Calculated properties

Compound, Space group, Functional, Remark, E_f [eV atom⁻¹]
KYb(CO3)2, "C2/c, #15", DFT (r2SCAN), -, -2.2
AlSiP, R3m, DFT (r2SCAN), -, -0.4
Ba2Cu3, R-3m, MACE-MPA-0 (machine-learned potential), -, 0.0
ordered Mg0.25Hg0.75S, "R3m, #160", r2SCAN+D4, doubtful: it includes the strain energy of another functional's geometry, -0.6